According to DFT-r2SCAN, CrIrP (Pnma) has an energy above the hull (EAH) of 0.0 meV/atom, an E_coh of 5.24 eV per atom, a N(E_F) of 0.05 per eV per atom, a band value of the electronic specific heat coefficient of 0.39 mJ/(mol K²), a calculated density of 11.13 g/cm^3 and an E_form (SOC) of -0.560 eV per atom.
According to r2SCAN+rVV10, CsEu2Cl6 (P-31m) has an energy above the hull (EAH) of 36 meV/atom, an E_coh of 4.08 eV per atom, a N(E_F) of 1.04 per eV per atom, a band value of the electronic specific heat coefficient of 22.14 mJ/(mol K²) and a calculated density of 3.28 g/cm^3.
At the DFT-r2SCAN level, ScNiRuSi2 (I-4m2) shows an energy above the hull (EAH) of 32 meV/atom, an E_coh of 5.69 eV per atom, a N(E_F) of 0.47 per eV per atom, a band value of the electronic specific heat coefficient of 5.50 mJ/(mol K²) and a calculated density of 5.93 g/cm^3.
According to DFT-r2SCAN, Ba2MnNbS6 (Fm-3m) has an energy above the hull (EAH) of 74 meV/atom, an E_coh of 4.71 eV per atom, a N(E_F) of 0.29 per eV per atom, a band value of the electronic specific heat coefficient of 6.9 mJ/(mol K²) and a calculated density of 4.46 g/cm^3.